{"compound": "Ce3Sb2N2", "space_group": "C2/m", "method": "r2SCAN", "unit-cell volume [Å³]": 325.5, "number of atoms in the cell": 14}
{"compound": "FeO6Sr2Zr", "space_group": "Fm-3m", "method": "PET-OMat-S (machine-learned potential)", "unit-cell volume [Å³]": 525.3, "number of atoms in the cell": 40}
{"compound": "GaLi3SrTe4", "space_group": "P-43m", "method": "LDA", "unit-cell volume (9 atoms) [Å³]": 266.3}
{"compound": "trigonal FeGa2S4", "method": "r²SCAN+rVV10", "unit-cell volume [Å³]": 139.7, "number of atoms in the cell": 7}
{"compound": "AlCsGe3O8", "space_group": "P-1", "method": "r²SCAN+rVV10", "unit-cell volume [Å³]": 669.8, "number of formula units Z": 4}
{"compound": "Ga2O8SbTa", "space_group": "Cmmm", "method": "MACE-MPA-0 (machine-learned potential)", "unit-cell volume (24 atoms) [Å³]": 270.1, "volume per atom [Å³]": 11.25}
{"compound": "CuAgBi2O4", "space_group": "P1", "method": "r2SCAN", "unit-cell volume (Z = 1) [Å³]": 148.1, "volume per atom [Å³]": 18.51}
{"compound": "Bi2Mg2NaRb", "space_group": "P4mm", "method": "TPSS", "unit-cell volume [Å³]": 208.1, "number of formula units Z": 1}